DFT results

Al7YN8 (Cm) by r2SCAN, harmonic, at constant volume → constant-volume heat capacity at 298 K (r2SCAN, harmonic approximation) 254 J/(mol K)
Hf2Si (I4/mcm), element: Hf by r2SCAN, harmonic, at constant volume → constant-volume heat capacity at 298 K (r2SCAN, harmonic approximation) 68.7 J/(mol K)
Hf2Ni2Rh4B (I4/mmm) by r2SCAN, harmonic, at constant volume → constant-volume heat capacity at 298 K (r2SCAN, harmonic approximation) 201.6 J/(mol K)
Ba2TeO5 (Pnma), element: Te by r2SCAN+rVV10, harmonic, at constant volume → constant-volume heat capacity at 298 K (r2SCAN, harmonic approximation) 160.8 J/(mol K)
Ho2Ti2O7 (Fd-3m) by r2SCAN, harmonic, at constant volume → constant-volume heat capacity at 298 K (r2SCAN, harmonic approximation) 213 J/(mol K)
WOsB2 (P-6m2) by r2SCAN, harmonic, at constant volume → constant-volume heat capacity at 298 K (r2SCAN, harmonic approximation) 72.8 J/(mol K)
GaCsTe2 (I4/mcm) by r2SCAN+rVV10, harmonic, at constant volume → constant-volume heat capacity at 298 K (r2SCAN, harmonic approximation) 97.2 J/(mol K)
Rb3SbSe4 (Pnma) by r2SCAN+rVV10, harmonic, at constant volume → constant-volume heat capacity at 298 K (r2SCAN, harmonic approximation) 193.6 J/(mol K)